Simulation summary

Li7Mn3N6 (space group P-31m) by DFT (r2SCAN) (remark: the magnetic order is undecided) → largest atomic magnetic moment 3.05 Bohr magnetons, magnetisation μ0M 0.00 T, Fermi-level spin polarization magnitude 0.0 %, ferromagnetic stabilization energy relative to the lowest competing magnetic order -71 meV per magnetic atom